First-principles data

stannite-type Cu₂CdGeTe₄(110)/monoclinic As₂S₃(010) interface by r²SCAN+rVV10 => work of separation 0.38 J m-2, shortest film–substrate distance 2.23 Å, interface dipole barrier 0.36 eV
Sr₃Zn₃Si₂ (strontium zinc silicide) [Cmcm, orthorhombic] by r2SCAN => per-atom electron population of the occupied Zn(3d) states 10, Zn 3d-band center vs. E_F (occupied states) -7.36 eV, per-atom electron population of the occupied Si(3p) states 4.2, Si 3p-band center vs. E_F (occupied states) -1.98 eV